RbPbBr3 (Pnma) was studied in r2SCAN+rVV10, where its volume of the unit cell equals 692.6 Å³ and its number of atoms in the cell equals 20.